Computed values

According to r2SCAN, tetragonal TaTiO<sub>4</sub> (No. 119) has an average volume per atom of 12.6 Å^3/atom.
At the rVV10 level, hexagonal Cu<sub>2</sub>La (No. 191) shows a formation energy from the elements of -0.26 eV per atom.
According to revPBE0, monoclinic ordered K<sub>0.4</sub>Li<sub>0.6</sub>I (No. 12) has a calculated bandgap energy of 5.74 eV.
At the r2SCAN level, Fe2P-type Pd<sub>2</sub>Ge shows a largest phonon frequency in the Brillouin zone of 267 1/cm, an average phonon frequency of 139 1/cm, a Θ<sub>D</sub> from the first moment of the phonon DOS of 267 K, a widest phononic band gap of 18 1/cm, an energy of zero-point lattice vibrations of 25.9 meV per atom and a specific heat at constant volume at 298 K of 0.251 kJ/(kg K).
According to vdW-DF-C09, SiF4 (C2/c) (+2% biaxial strain in the (001) plane) (remark: doubtful) has a m<sub>h</sub>* (harmonic average over directions) of 5.849 m_0.
At the r2SCAN+U level, rhombohedral CuGdO<sub>2</sub> (No. 166) shows a formation energy from the elements of -2.58 eV per atom.
According to r2SCAN shifted to the HSE06 gap, rhombohedral Zn<sub>3</sub>CeRb<sub>2</sub>F<sub>12</sub> (No. 166) has a calculated blueshift of the absorption onset from the bandgap of 0.96 eV, a direct-transition absorption onset at α = 10 × 10⁴ cm⁻¹ of 3.55 eV, an α<sub>direct</sub> at λ = 589 nm of 0.00 per μm and a limiting efficiency of a 0.5-micrometre-thick solar cell based on the direct absorption spectrum of 3.2 %.
According to r2SCAN, rhombohedral ErNaO<sub>2</sub> (No. 166) has an erbium 5d occupation number per atom of 1.3, a centroid of the occupied Er 5d PDOS (E<sub>VBM</sub> = 0) of -1.81 eV, an oxygen 2p occupation number per atom of 5.0 and a centroid of the occupied O 2p PDOS (E<sub>VBM</sub> = 0) of -1.20 eV.
At the r2SCAN+rVV10 level, GaGeSbSe (P3m1) shows a bulk elastic modulus of 29 GPa.
According to r2SCAN, amorphous W<sub>0.55</sub>P<sub>0.24</sub>Si<sub>0.21</sub> (remark: a learned potential made the glass) has a harmonic lattice specific heat C<sub>V</sub> at 500 K of 0.209 kJ/(kg K) and a harmonic lattice specific heat C<sub>V</sub> at 600 K of 0.211 kJ/(kg K).
At the r2SCAN level, cubic RuCoMnTa (No. 216) shows a reflectance (λ = 450 nm) of 56 %, a reflectance (λ = 550 nm) of 54 %, a reflectance (λ = 633 nm) of 54 % and a reflectance (λ = 650 nm) of 53 %.
At the r2SCAN level, hexagonal Ti<sub>2</sub>ZrC (No. 194) shows a magnetization M of 0.00 μB/atom.